## Y₆WO₁₂ in R3̄, rhombohedral, oxygen vacancy migration, ion charge: -2, path: the easiest that leads in all three directions
r²SCAN on a learned potential's paths results
migration barrier Em for 3D percolation: 1.08 eV